r²SCAN+rVV10 run on Sn₃Cs₂Se₇ [C2/c, monoclinic] finished: energy above hull = 33 meV/atom, cohesive energy = 3.32 eV/atom, density = 3.64 g/cm³, formation energy with spin-orbit coupling = -0.746 eV/atom [experiment: density = 3.57 g/cm³ (monoclinic, single crystal, directly measured, not X-ray density)]
r2SCAN run on petedunnite (CaZnSi2O6) [C2/c] finished: energy above hull = 10 meV/atom, cohesive energy = 5.87 eV/atom, density = 3.85 g/cm³